We ran DFT-HSE06 on V on Cu's site in AgCuHgGeS4 (I-4) (remark: further charges may be stable) and found that its (2+/+) double donor level above the valence band is 0.64 eV and its (2+/+) double donor level below the conduction band is 0.40 eV. We ran r²SCAN with HSE06 band edges on Sr on Ag's site in CaAgScS3 (P21/m) and found that its (+/0) donor level above the valence band is 1.54 eV and its donor ionization energy (+/0) is 0.02 eV. When a La dopant on a Ca site in calcium diselenite (Pbca) is calculated with r²SCAN with HSE06 band edges (remark: further charges may be stable), the (+/0) donor level above the valence band is 2.73 eV and the donor ionization energy (+/0) is 2.17 eV. We ran DFT-HSE06 on a vacancy on the S sublattice in hawleyite (cadmium sulfide) and found that its (2+/0) transition level above the valence band is 1.47 eV and its (2+/0) transition level below the conduction band is 0.64 eV. We ran r²SCAN+rVV10 with HSE06 band edges on an In dopant on a Cd site in Cu2CdSnTeSe3 (Cm) and found that its (+/0) donor level above the valence band is 0.59 eV and its donor ionization energy (+/0) is 0.01 eV. When N on O's site in InGa3O6 (P-1) (site 2i at 0.46 0.35 0.93) is calculated with r²SCAN with HSE06 band edges, the (+/0) donor level above the valence band is 1.07 eV, the donor ionization energy (+/0) is 2.69 eV, the acceptor ionization energy (0/−) is 1.88 eV and the (0/−) acceptor level below the conduction band is 1.89 eV. When a Mg dopant on a Ga site in indium gallium zinc oxide (R3m) is calculated with r²SCAN with HSE06 band edges (remark: further charges may be stable), the acceptor ionization energy (0/−) is 0.84 eV and the (0/−) acceptor level below the conduction band is 2.17 eV. When a P-on-Ga antisite in GaAl2P3 (Cc) is calculated with DD-RSH-CAM, the (2+/+) double donor level above the valence band is 1.35 eV, the (2+/+) double donor level below the conduction band is 1.09 eV, the (+/0) donor level above the valence band is 1.49 eV, the donor ionization energy (+/0) is 0.94 eV, the acceptor ionization energy (0/−) is 2.38 eV and the (0/−) acceptor level below the conduction band is 0.05 eV. When a Sb dopant on a Te site in Ge(TeO3)2 (P2_1/c) is calculated with DD-RSH-CAM, the (3+/0) transition level above the valence band is 1.58 eV, the (3+/0) transition level below the conduction band is 5.24 eV, the acceptor ionization energy (0/−) is 2.74 eV and the (0/−) acceptor level below the conduction band is 4.08 eV. When a vacancy on the As sublattice in Ga2Al2As2O9 (Pbam) is calculated with DFT-HSE06, the (2−/3−) triple acceptor level above the valence band is 1.64 eV and the (2−/3−) triple acceptor level below the conduction band is 3.36 eV. When Se vacancy in 2H-WSe2 (P63/mmc) is calculated with DFT-r2SCAN, the acceptor ionization energy (0/−) is 0.97 eV. We ran DFT-r2SCAN on the complex formed by an O dopant on a N site and a Si dopant on an Al site in w-aluminum nitride (remark: at or just beyond a band edge in HSE06) and found that its (−/2−) double acceptor level above the valence band is 5.17 eV.